Calculations on Cd6Se3TeS2 (space group #157) with r²SCAN yield a volume of 28.6 Å³/atom.